## CuCoO3 (R-3, No. 148), at a temperature of 300 K
r2SCAN+U results
frequency at 50% cumulative lattice thermal conductivity: 101 cm^-1
frequency at 90% cumulative lattice thermal conductivity: 209 cm^-1

## Al2GeO4 (Ama2), at 300 K
DFT-r2SCAN results
frequency at 50% cumulative lattice thermal conductivity: 65 cm^-1
frequency at 90% cumulative lattice thermal conductivity: 182 cm^-1

## Ga4TeSe3 (P63mc), at 300 K
r2SCAN+rVV10 results
frequency at 50% cumulative lattice thermal conductivity: 52 cm^-1
frequency at 90% cumulative lattice thermal conductivity: 89 cm^-1

## Sc2Se3 (Immm, No. 71), at a temperature of 300 K
DFT-r2SCAN results
frequency at 50% cumulative lattice thermal conductivity: 52 cm^-1
frequency at 90% cumulative lattice thermal conductivity: 150 cm^-1

## CsScGeS3 (P2_1/m, No. 11), at a temperature of 300 K
r2SCAN+rVV10 results
frequency at 50% cumulative lattice thermal conductivity: 48 cm^-1
frequency at 90% cumulative lattice thermal conductivity: 181 cm^-1

## CuMn2GeS4 (I-42m, No. 121), at a temperature of 300 K
DFT-r2SCAN results
frequency at 50% cumulative lattice thermal conductivity: 46 cm^-1
frequency at 90% cumulative lattice thermal conductivity: 111 cm^-1

## Sr5Al2As6 (Pbam), at 600 K
r2SCAN+rVV10 results
frequency at 50% cumulative lattice thermal conductivity: 43 cm^-1
frequency at 90% cumulative lattice thermal conductivity: 117 cm^-1

## Cu3VTe2S2 (Cmm2, No. 35), at a temperature of 300 K
DFT-r2SCAN results
frequency at 50% cumulative lattice thermal conductivity: 40 cm^-1
frequency at 90% cumulative lattice thermal conductivity: 65 cm^-1

## face-centered cubic Pd, at a temperature of 600 K
DFT-r2SCAN results
frequency at 50% cumulative lattice thermal conductivity: 113 cm^-1
frequency at 90% cumulative lattice thermal conductivity: 163 cm^-1

## Cu6ZrWS8 (F-43m, No. 216), at a temperature of 300 K
DFT-r2SCAN results
frequency at 50% cumulative lattice thermal conductivity: 34 cm^-1
frequency at 90% cumulative lattice thermal conductivity: 62 cm^-1

## Sr5(PO4)3F (P63/m), at 300 K
DFT-r2SCAN results
frequency at 50% cumulative lattice thermal conductivity: 44 cm^-1
frequency at 90% cumulative lattice thermal conductivity: 143 cm^-1

## CrW3S8 (P-6m2), at 600 K
r2SCAN+rVV10 results
frequency at 50% cumulative lattice thermal conductivity: 112 cm^-1
frequency at 90% cumulative lattice thermal conductivity: 150 cm^-1

## orthorhombic perovskite GdGaO3, at a temperature of 600 K
DFT-r2SCAN results
frequency at 50% cumulative lattice thermal conductivity: 64 cm^-1
frequency at 90% cumulative lattice thermal conductivity: 253 cm^-1

## Zn2Fe(PO4)2 (P-1, No. 2), at a temperature of 300 K
r2SCAN+U results
frequency at 50% cumulative lattice thermal conductivity: 56 cm^-1
frequency at 90% cumulative lattice thermal conductivity: 162 cm^-1

## SrYAgTe3 (P2_1/m, No. 11), at a temperature of 300 K
r2SCAN+rVV10 results
frequency at 50% cumulative lattice thermal conductivity: 30 cm^-1
frequency at 90% cumulative lattice thermal conductivity: 103 cm^-1

## NiPdF6 (R-3), at 600 K
r2SCAN+U results
frequency at 50% cumulative lattice thermal conductivity: 71 cm^-1
frequency at 90% cumulative lattice thermal conductivity: 155 cm^-1

## GdY3O6 (C2, No. 5), at a temperature of 600 K
DFT-r2SCAN results
frequency at 50% cumulative lattice thermal conductivity: 55 cm^-1
frequency at 90% cumulative lattice thermal conductivity: 101 cm^-1

## Cs3SbO3 (P2_13, No. 198), at a temperature of 300 K
r2SCAN+rVV10 results
frequency at 50% cumulative lattice thermal conductivity: 20 cm^-1
frequency at 90% cumulative lattice thermal conductivity: 47 cm^-1

## TaON (I41md), at 600 K
DFT-r2SCAN results
frequency at 50% cumulative lattice thermal conductivity: 62 cm^-1
frequency at 90% cumulative lattice thermal conductivity: 243 cm^-1

## ordered GeSe0.75S0.25 (P-1, No. 2), at a temperature of 600 K
r2SCAN+rVV10 results
frequency at 50% cumulative lattice thermal conductivity: 43 cm^-1
frequency at 90% cumulative lattice thermal conductivity: 93 cm^-1

## LaHfTaO6 (P-31c, No. 163), at a temperature of 600 K
DFT-r2SCAN results
frequency at 50% cumulative lattice thermal conductivity: 53 cm^-1
frequency at 90% cumulative lattice thermal conductivity: 173 cm^-1

## Zn3Sn2O7 (Cmc2_1, No. 36), at a temperature of 600 K
DFT-r2SCAN results
frequency at 50% cumulative lattice thermal conductivity: 57 cm^-1
frequency at 90% cumulative lattice thermal conductivity: 190 cm^-1

## W3MoTe2Se6 (P-6m2, No. 187), at a temperature of 300 K
r2SCAN+rVV10 results
frequency at 50% cumulative lattice thermal conductivity: 64 cm^-1
frequency at 90% cumulative lattice thermal conductivity: 107 cm^-1

## corundum-type Mg4Ta2O9 (P-3c1, No. 165), at a temperature of 300 K
DFT-r2SCAN results
frequency at 50% cumulative lattice thermal conductivity: 69 cm^-1
frequency at 90% cumulative lattice thermal conductivity: 126 cm^-1

## BaMgPF (P4/nmm), at 300 K
DFT-r2SCAN results
frequency at 50% cumulative lattice thermal conductivity: 55 cm^-1
frequency at 90% cumulative lattice thermal conductivity: 215 cm^-1

## alpha-KGdW2O8, at a temperature of 600 K
DFT-r2SCAN results
frequency at 50% cumulative lattice thermal conductivity: 55 cm^-1
frequency at 90% cumulative lattice thermal conductivity: 619 cm^-1

## BaFe2Se3 (Pm, No. 6), at a temperature of 300 K
r2SCAN+rVV10 results
frequency at 50% cumulative lattice thermal conductivity: 51 cm^-1
frequency at 90% cumulative lattice thermal conductivity: 194 cm^-1

## Ce3ZnAlS7 (P63), at 600 K
DFT-r2SCAN results
frequency at 50% cumulative lattice thermal conductivity: 36 cm^-1
frequency at 90% cumulative lattice thermal conductivity: 97 cm^-1

## MgZnNiF6 (P-31c, No. 163), at a temperature of 300 K
r2SCAN+U results
frequency at 50% cumulative lattice thermal conductivity: 71 cm^-1
frequency at 90% cumulative lattice thermal conductivity: 190 cm^-1

## LiInRh4O8 (F-43m, No. 216), at a temperature of 300 K
DFT-r2SCAN results
frequency at 50% cumulative lattice thermal conductivity: 71 cm^-1
frequency at 90% cumulative lattice thermal conductivity: 196 cm^-1

## calciotantite (CaTa4O11), at a temperature of 600 K
DFT-r2SCAN results
frequency at 50% cumulative lattice thermal conductivity: 62 cm^-1
frequency at 90% cumulative lattice thermal conductivity: 332 cm^-1

## La2O2(CO3) (C2/c, No. 15), at a temperature of 300 K
DFT-r2SCAN results
frequency at 50% cumulative lattice thermal conductivity: 45 cm^-1